Calculated properties

With hybrid DFT (HSE06), we obtain for MgZnS2 (space group Pmn21) a calculated minimum direct band gap of 3.90 eV and a calculated E$_{g}$^SOC of 3.89 eV.
With hybrid DFT (HSE06), we obtain for Ra$_{2}$HIO$_{6}$ (space group No. 8) a calculated minimum direct band gap of 4.10 eV, a calculated E$_{g}$^SOC of 4.11 eV and a calculated SOC-corrected minimum direct gap of 4.11 eV.
Calculations on delta′-SrSiO3 (space group P21/c) with hybrid DFT (HSE06) yield a calculated minimum direct band gap of 6.53 eV and a calculated E$_{g}$^SOC of 6.51 eV.
Calculations on ZnLaO$_{2}$F (space group No. 62) with hybrid DFT (HSE06) yield a calculated minimum direct band gap of 3.87 eV, a mass per unit volume of 6.42 g cm⁻³ and an E$_{compound}$ − E$_{competing}$ phases of 198 meV per atom.
With r2SCAN+rVV10, we obtain for TaS$_{2}$I$_{2}$ (space group No. 2) a calculated minimum direct band gap of 1.63 eV and a calculated E$_{g}$^SOC of 1.53 eV.
Calculations on MoEr$_{2}$O$_{6}$ (space group No. 13) with hybrid DFT (HSE06) (remark: 4f levels left out) yield a calculated minimum direct band gap of 3.85 eV.
With hybrid DFT (HSE06), we obtain for Fr4PoS (space group P4/mmm) a calculated minimum direct band gap of 1.84 eV, a calculated E$_{g}$^SOC of 1.42 eV and a calculated SOC-corrected minimum direct gap of 1.42 eV.
Calculations on fangite (Tl$_{3}$AsS$_{4}$) (geometry from r2SCAN plus rVV10 nonlocal correlation) with G0W0@r2SCAN, plus r2SCAN's shift by spin-orbit coupling yield a calculated minimum direct band gap of 2.55 eV. In experiments on it, the band gap is 1.8 eV.
With hybrid DFT (HSE06), we obtain for Ta$_{7}$EuO$_{19}$ (space group No. 182) a calculated minimum direct band gap of 2.77 eV.
With hybrid DFT (HSE06), we obtain for WMg$_{3}$O$_{6}$ (space group No. 146) a calculated minimum direct band gap of 5.11 eV, a mass per unit volume of 5.58 g cm⁻³ and an E$_{compound}$ − E$_{competing}$ phases of 18 meV per atom.
Calculations on SnBaGe (space group No. 62) with hybrid DFT (HSE06) yield a calculated minimum direct band gap of 0.82 eV and a calculated E$_{g}$^SOC of 0.58 eV.
Calculations on RbTl3U2S6 (space group C2/m) with r2SCAN+rVV10 yield a calculated minimum direct band gap of 0.38 eV and a calculated E$_{g}$^SOC of 0.26 eV.